ZnInAlF6 [Imma]
functional: r2SCAN
me*[100]: 0.95 m0
electron effective mass along [010]: 1.8 m0
me*[001]: 2.6 m0